DFT results

Crystal  Space group  Case  Theory  Remark  Result  measured
PdAgAuBi  No. 216  -  r2SCAN meta-GGA  -  E_f -0.1 eV per atom  -
Cs₃FeCl₅  No. 140  -  r²SCAN+U+rVV10  -  spacing between the uppermost valence band and the next one of like spin 0.00 eV; energy separation between the spin-up and spin-down valence-band maxima 0.88 eV  -
Tl₂PbHfS₄  No. 15  300 K  r²SCAN+rVV10  -  a-axis lattice thermal conductivity 0.85 W/(m·K); κ_lat (b axis) 1.1 W/(m·K); phonon thermal conductivity parallel to c 1.0 W/(m·K)  -
Nb₂Ga₃  No. 83  -  r2SCAN meta-GGA  -  bare Drude plasma energy 3.37 eV; minimum unscreened plasma energy over polarizations 3.29 eV; lowest bulk plasmon energy 17.94 eV; total solar absorptance of an opaque surface 44 %; daylight transmission at 10 nm thickness 24 %; energy width ΔE of the hyperbolic window 0.00 eV  -
infinite-layer LaNiO₂  -  (001) in-plane biaxial strain of -0.8%  DFT-LDA  -  calculated band gap 0.0 eV  -
potassium nonahydridorhenate  No. 189  -  r2SCAN meta-GGA  -  Bader partial charge averaged over K sites 0.85 e; Bader partial charge averaged over Re sites 1.23 e; Bader partial charge averaged over H sites -0.33 e  -
amorphous Sb12Te88  -  -  r²SCAN+rVV10  a learned potential made the glass; this method failed its lab check; its conductivities tend to be low  harmonic (Allen-Feldman) thermal conductivity at 600 K 0.158 W/(m·K)  -
LaCo₃Ge₂  No. 194  -  r2SCAN meta-GGA  -  real part of the dielectric function at 633 nm -2.0; imaginary dielectric function ε2(633 nm) 16  -
Cs₄OI₂  No. 139  -  PET-OMAD-S (machine-learned potential)  -  volume per atom 45 Å3/atom  -
Cr₂NiIr₂  No. 12  -  r²SCAN with spin–orbit coupling  -  magnetic anisotropy constant K 8.06 MJ/m³; magnetic anisotropy energy (MAE) 1.6 meV per magnetic atom  -
BaPd₂P₄  No. 139  -  HSE06 with spin–orbit coupling  -  undoped conductivity σ along lattice vector a divided by scattering time τ at room temperature 160 ×10¹⁸ per Ω m s; undoped conductivity σ along lattice vector a divided by scattering time τ at 600 K 160 ×10¹⁸ per Ω m s; undoped conductivity σ along lattice vector a divided by scattering time τ at 900 K 170 ×10¹⁸ per Ω m s; relaxation-time-normalized electrical conductivity of the undoped crystal parallel to the c axis at room temperature 100 ×10¹⁸ per Ω m s; relaxation-time-normalized electrical conductivity of the undoped crystal parallel to the c axis at 600 K 110 ×10¹⁸ per Ω m s; relaxation-time-normalized electrical conductivity of the undoped crystal parallel to the c axis at 900 K 110 ×10¹⁸ per Ω m s  -
atokite (Pd₃Sn)  -  Hf substitutional on Pd (HfPd), 1 in every 24 substituted  HSE06 hybrid DFT  -  calculated E_LUMO − E_HOMO 0.000 eV  -
BeZnS₂  No. 26  -  HSE06 hybrid DFT  -  calculated band gap 4.4 eV  -
F-43m AlP(110) on F-43m GaP(110)  -  -  r²SCAN+rVV10 with HSE06 band edges  -  VBO (film − the substrate) -0.66 eV  the interface of AlP with GaP (zincblende): valence band offset 0.55 eV (GaP's edge is the higher)
Ba₂MnTaO₆  No. 62  -  HSE06 hybrid DFT  -  max. abs. magnetic moment per Mn atom (within atomic spheres) 3.36 Bohr magnetons  -
Sc₃Ni₄As₄  No. 71  -  r2SCAN meta-GGA  -  G 73 GPa; modulus of elasticity in tension 187 GPa  -
MgCrPaO₆  No. 5  -  r2SCAN meta-GGA  -  minimum Cr–O interatomic distance 1.75 Å; minimum Mg–O interatomic distance 2.03 Å; minimum Pa–O interatomic distance 2.03 Å  -
Pd₆SnSbTe  No. 107  -  r2SCAN meta-GGA  -  interband contribution to ε2 at 0.5 eV 67; interband contribution to ε2 at 0.75 eV 48; interband contribution to ε2 at 1 eV 50; interband contribution to ε2 at 1.25 eV 42; interband contribution to ε2 at 1.5 eV 38; interband contribution to ε2 at 2 eV 19  -
Y₂ScSe₃  No. 71  -  r2SCAN meta-GGA  -  elastic tensor component C44 19.7 GPa; elastic tensor component C55 89.6 GPa; elastic tensor component C66 20.7 GPa  -
VRuRhIr  No. 47  -  r2SCAN meta-GGA  -  real part of the dielectric function at 633 nm -1.2; imaginary dielectric function ε2(633 nm) 54  -
alpha-strontium cyanamide  No. 62  N self-interstitial (Nᵢ)  DD-RSH-CAM  -  (-2/-3) triple acceptor level above the valence band 5.45 eV; (-2/-3) triple acceptor level below the conduction band 0.95 eV  -
TlAgUSe₃  No. 63  300 K  r²SCAN+rVV10  -  v_median of heat carriers along the axis of smallest κ 0.90 km/s; median lifetime of heat-carrying phonons along the direction of lowest thermal conductivity 9.3 ps  -
Na₂Au  No. 140  -  r2SCAN meta-GGA  -  Drude plasma frequency 5.77 eV; rms electron group velocity at EF 10.5 ×10⁵ m/s; ρ0 × λ 16.2 ×10⁻¹⁶ Ω m²; lowest free-carrier plasma energy 4.37 eV; ωp,max 7.86 eV; product of bulk resistivity and mean free path (ρ0λ) along the optimal axis 9.64 ×10⁻¹⁶ Ω m²  -
ordered CdSe₀.₂S₀.₈  No. 160  -  HSE06 with spin–orbit coupling  -  undoped conductivity σ along lattice vector a divided by scattering time τ at 900 K 0.00019 ×10¹⁸ per Ω m s; relaxation-time-normalized electrical conductivity of the undoped crystal parallel to the c axis at 900 K 0.00015 ×10¹⁸ per Ω m s  -
LaNiRhZn  No. 160  -  r2SCAN meta-GGA  -  Drude plasma frequency 4.53 eV; rms electron group velocity at EF 4.97 ×10⁵ m/s; ρ0 × λ 12.4 ×10⁻¹⁶ Ω m²; lowest free-carrier plasma energy 3.20 eV; ωp,max 5.06 eV; product of bulk resistivity and mean free path (ρ0λ) along the optimal axis 10.2 ×10⁻¹⁶ Ω m²  -
ThO₂(111) covered by Zr(0001)  -  -  r²SCAN+rVV10  this method failed a lab check: a work of adhesion's change between two substrates  work of separation 1.57 J/m²; adhesion work (no more than twice the surface energy of the metal) 1.57 J/m²; equilibrium contact angle 101 °  -
Ni₇O₈  No. 225  -  HSE06 hybrid DFT  -  E_f -1.4 eV per atom  -
CuNi₃Pd₂Te₈  No. 160  -  r2SCAN meta-GGA  -  n(Cu 3d) per atom summed over filled states 9.7; centroid of the occupied Cu 3d PDOS (EF = 0) -3.03 eV; n(Ni 3d) per atom summed over filled states 8.8; centroid of the occupied Ni 3d PDOS (EF = 0) -2.54 eV; n(Pd 4d) per atom summed over filled states 9.2; centroid of the occupied Pd 4d PDOS (EF = 0) -3.58 eV  -
a-ZrO₂ with a crystalline V₃ZrN₄ overlayer, interfacial oxygen 7 nm⁻²  -  -  r²SCAN with HSE06 band edges  a learned potential made the glass; doubtful  Schottky barrier height for holes 2.815 eV  -
LaCu₂Si₃  No. 191  -  r2SCAN meta-GGA  -  lowest zone-centre optic mode frequency (negative when imaginary) 107.9 1/cm  -
(100)-oriented melilite-type Pr₂Be₂GeO₇ surface  -  terminated by O over Pr  r2SCAN meta-GGA  -  vertical relaxation of surface oxygen (negative towards the centre of the slab) 0.03 Å  -
Na₂Co(SeO₄)₂·2H₂O  No. 2  -  r²SCAN+U  -  elastic tensor component C45 0.1 GPa; elastic tensor component C46 -0.1 GPa; elastic tensor component C56 3.3 GPa  -